crystal; space group; method; atomic volume [A^3/atom]
Ag1 Ba1 Ga2 Mg1; Imm2; DFT (r2SCAN); 24.1
Ba1 Sc2 Se4; Pnma; r2SCAN+rVV10; 25.6